| compound | space group | theory | remark | energy relative to the P3m1 order [meV/atom] |
|---|---|---|---|---|
| Zn2SeTe | Pmc2_1, orthorhombic | optB88-vdW | doubtful: it includes the strain energy of another functional's geometry | -12.17 |